[r²SCAN] Ag3Sn with Zn on 4 of 18 Ag sites and Bi on 2 of 6 Sn sites (remark: it fails the test of stability): relative formation volume ΔV_f/V_elements = -4.29 %, formation energy relative to the pure elements = 0.0577 eV/atom, energy relative to competing phases = 0.076 eV/atom
[r²SCAN] orthorhombic Cu2 In2 Mg1 [Pmmn]: energy above the hull (EAH) = 10 meV/atom, atomisation energy per atom = 2.97 eV/atom, Fermi-level density of states = 0.28 per eV per atom, band-structure Sommerfeld coefficient γ_band = 3.25 mJ/(mol K²), ρ_calc = 6.89 g/cm3
[r²SCAN] trigonal Mn8 Ta3 Ti1 [P3m1]: atomisation energy per atom = 4.63 eV/atom, Fermi-level density of states = 0.74 per eV per atom, band-structure Sommerfeld coefficient γ_band = 21.0 mJ/(mol K²), ρ_calc = 10.05 g/cm3, energy of formation including the spin-orbit interaction = -0.105 eV/atom
[r2SCAN+U] K3BaCe2O6 [C2/m]: energy above the hull (EAH) = 0.0 meV/atom, Fermi-level density of states = 0.76 per eV per atom, band-structure Sommerfeld coefficient γ_band = 21.4 mJ/(mol K²), ρ_calc = 4.73 g/cm3
[r2SCAN+rVV10] cubic F1 La6 N1 Sn2 [Fm3̄m]: energy above the hull (EAH) = 43 meV/atom, atomisation energy per atom = 5.19 eV/atom, Fermi-level density of states = 0.91 per eV per atom, band-structure Sommerfeld coefficient γ_band = 21.5 mJ/(mol K²), ρ_calc = 7.01 g/cm3, energy of formation including the spin-orbit interaction = -1.388 eV/atom
[r2SCAN+rVV10] tetragonal Ca4 La1 Se5 [I4/mmm]: energy above the hull (EAH) = 26 meV/atom, atomisation energy per atom = 4.96 eV/atom, Fermi-level density of states = 0.17 per eV per atom, band-structure Sommerfeld coefficient γ_band = 3.9 mJ/(mol K²), ρ_calc = 4.37 g/cm3
[r2SCAN, quasi-harmonic to first order, at constant pressure, with the electrons' part, if any] LiPd2Be15 [P-6m2]: r2SCAN-calculated heat capacity Cp at 300 K = 317 J/(mol K)
[r²SCAN] cubic Bi1 Ti6 Zn1 [Pm3̄]: energy above the hull (EAH) = 41 meV/atom, atomisation energy per atom = 4.10 eV/atom, Fermi-level density of states = 1.31 per eV per atom, band-structure Sommerfeld coefficient γ_band = 24.72 mJ/(mol K²), ρ_calc = 6.66 g/cm3, energy of formation including the spin-orbit interaction = -0.107 eV/atom
[PBEsol+DMFT] rhombohedral As1 Ca2 Ni3 [R3̄m]: coefficient of the T-linear term in the electronic heat capacity = 8.316 mJ/(mol K²)
[PBEsol+DMFT] Mn2SiGe [P21], +0.8% biaxial strain in the (001) plane: coefficient of the T-linear term in the electronic heat capacity = 28.068 mJ/(mol K²)
[r²SCAN] monoclinic Mg3 Pd2 Si1 [C2/m]: energy above the hull (EAH) = 110 meV/atom, atomisation energy per atom = 3.45 eV/atom, Fermi-level density of states = 0.30 per eV per atom, band-structure Sommerfeld coefficient γ_band = 4.26 mJ/(mol K²), ρ_calc = 4.94 g/cm3
[PBEsol+DMFT] Cr2AgS4 [C2/m], (001) surface, 5.3 Å film: coefficient of the T-linear term in the electronic heat capacity = 12.033 mJ/(mol K²)
[r²SCAN] ScFe4Zn8 [I4/mmm]: energy above the hull (EAH) = 94 meV/atom, atomisation energy per atom = 2.71 eV/atom, Fermi-level density of states = 0.59 per eV per atom, band-structure Sommerfeld coefficient γ_band = 17.9 mJ/(mol K²), ρ_calc = 7.10 g/cm3
[r²SCAN] monoclinic Ba3 Ca1 O9 Rh2 [C2/c]: energy above the hull (EAH) = 0.0 meV/atom, atomisation energy per atom = 5.12 eV/atom, Fermi-level density of states = 0.32 per eV per atom, band-structure Sommerfeld coefficient γ_band = 11.4 mJ/(mol K²), ρ_calc = 6.06 g/cm3
[r²SCAN] orthorhombic Mg4 Pd1 Y1 [Pmma]: energy above the hull (EAH) = 19 meV/atom, atomisation energy per atom = 2.86 eV/atom, Fermi-level density of states = 0.52 per eV per atom, band-structure Sommerfeld coefficient γ_band = 7.32 mJ/(mol K²), ρ_calc = 3.61 g/cm3
[PBEsol+DMFT] Co3 W1, film with its surfaces parallel to the (100) planes, about 8 Å thick ({0001} on the underlying hexagonal axes), with Ir for the outermost Co: coefficient of the T-linear term in the electronic heat capacity = 16.328 mJ/(mol K²)
[r2SCAN+U] inverse spinel CuFe₂O₄ [Imma]: molar heat capacity at constant volume at 50 K = 14.7 J/(mol K), molar heat capacity at constant volume at 100 K = 51.1 J/(mol K), molar heat capacity at constant volume at 200 K = 107.1 J/(mol K), molar heat capacity at constant volume at 298 K = 135.8 J/(mol K), molar heat capacity at constant volume at 600 K = 163.1 J/(mol K), molar heat capacity at constant volume at 1000 K = 170.1 J/(mol K); vs lab value: CuFe2O4 (phase not stated): heat capacity 148.3 J/(mol K) (ceramic, 295.91 K)
[r2SCAN+rVV10] orthorhombic Ge1 Se2 [Fdd2]: molar heat capacity at constant volume at 50 K = 29.1 J/(mol K), molar heat capacity at constant volume at 100 K = 48.6 J/(mol K), molar heat capacity at constant volume at 200 K = 65.1 J/(mol K), molar heat capacity at constant volume at 298 K = 70.2 J/(mol K), molar heat capacity at constant volume at 600 K = 73.5 J/(mol K), molar heat capacity at constant volume at 1000 K = 74.4 J/(mol K); vs lab value: Ge1 Se2 (phase not stated): heat capacity 71.7 J/(mol K) (298.15 K, adiabatic calorimetry)
[r2SCAN, harmonic, at constant volume] monoclinic N6 Ta1 Y5 [C2/m]: r2SCAN harmonic phonon heat capacity at 298 K = 244 J/(mol K)
[r²SCAN] Au2NiAl [P4mm]: energy above the hull (EAH) = 62 meV/atom, atomisation energy per atom = 4.05 eV/atom, Fermi-level density of states = 0.34 per eV per atom, band-structure Sommerfeld coefficient γ_band = 3.20 mJ/(mol K²), ρ_calc = 13.53 g/cm3, energy of formation including the spin-orbit interaction = -0.285 eV/atom
[PBEsol+DMFT] tetragonal Dy1 Ni2 P2 [I4/mmm]: coefficient of the T-linear term in the electronic heat capacity = 3.675 mJ/(mol K²)
[r²SCAN] scheelite ThGeO₄: vibrational entropy at 50 K = 7.8 J/(mol K), vibrational entropy at 100 K = 30.0 J/(mol K), vibrational entropy at 200 K = 78.0 J/(mol K), vibrational entropy at 298 K = 118.8 J/(mol K), vibrational entropy at 600 K = 208.2 J/(mol K), vibrational entropy at 1000 K = 280.8 J/(mol K)
[PBEsol+DMFT] triclinic Mo1 O6 Sr2 W1 [P1̄]: coefficient of the T-linear term in the electronic heat capacity = 24.00 mJ/(mol K²)
[r²SCAN] tetragonal As4 Ir3 Pd1 Sr2 [P4̄m2]: energy above the hull (EAH) = 64 meV/atom, atomisation energy per atom = 4.76 eV/atom, Fermi-level density of states = 0.41 per eV per atom, band-structure Sommerfeld coefficient γ_band = 9.6 mJ/(mol K²), ρ_calc = 10.06 g/cm3, energy of formation including the spin-orbit interaction = -0.701 eV/atom
[r²SCAN] rhombohedral C1 P3 S4 Sc8 [R3̄m]: energy above the hull (EAH) = 28 meV/atom, atomisation energy per atom = 5.71 eV/atom, Fermi-level density of states = 0.33 per eV per atom, band-structure Sommerfeld coefficient γ_band = 12.3 mJ/(mol K²), ρ_calc = 3.50 g/cm3
[r²SCAN] La3RhAuO [P21/m]: energy above the hull (EAH) = 48 meV/atom, atomisation energy per atom = 5.48 eV/atom, Fermi-level density of states = 0.55 per eV per atom, band-structure Sommerfeld coefficient γ_band = 7.74 mJ/(mol K²), ρ_calc = 7.50 g/cm3, energy of formation including the spin-orbit interaction = -1.561 eV/atom
[r²SCAN] cubic Ni4 Pd1 Sc1 [F4̄3m]: energy above the hull (EAH) = 18 meV/atom, atomisation energy per atom = 4.81 eV/atom, Fermi-level density of states = 0.87 per eV per atom, band-structure Sommerfeld coefficient γ_band = 12.24 mJ/(mol K²), ρ_calc = 8.45 g/cm3
[r²SCAN] monoclinic C3 Sb3 Ta4 Ti2 [C2/c]: energy above the hull (EAH) = 99 meV/atom, atomisation energy per atom = 6.51 eV/atom, Fermi-level density of states = 0.26 per eV per atom, band-structure Sommerfeld coefficient γ_band = 7.4 mJ/(mol K²), ρ_calc = 10.88 g/cm3, energy of formation including the spin-orbit interaction = -0.534 eV/atom
[r²SCAN] Rh7Pt4Ga [P-1]: energy above the hull (EAH) = 26 meV/atom, atomisation energy per atom = 5.45 eV/atom, Fermi-level density of states = 1.22 per eV per atom, band-structure Sommerfeld coefficient γ_band = 34.6 mJ/(mol K²), ρ_calc = 15.25 g/cm3, energy of formation including the spin-orbit interaction = -0.143 eV/atom
[r²SCAN] orthorhombic Ca3 Cu6 P5 [Pmmn]: energy above the hull (EAH) = 36 meV/atom, atomisation energy per atom = 3.99 eV/atom, Fermi-level density of states = 0.30 per eV per atom, band-structure Sommerfeld coefficient γ_band = 9.8 mJ/(mol K²), ρ_calc = 4.89 g/cm3
[r²SCAN] orthorhombic As2 Bi2 Sc5 [Cmce]: energy above the hull (EAH) = 59 meV/atom, atomisation energy per atom = 4.45 eV/atom, Fermi-level density of states = 0.60 per eV per atom, band-structure Sommerfeld coefficient γ_band = 12.69 mJ/(mol K²), ρ_calc = 6.42 g/cm3, energy of formation including the spin-orbit interaction = -1.053 eV/atom
[PBEsol+DMFT] trigonal C1 N2 Ti1 V2 [P3m1], on the lattice of TiW2CN2: coefficient of the T-linear term in the electronic heat capacity = 20.076 mJ/(mol K²)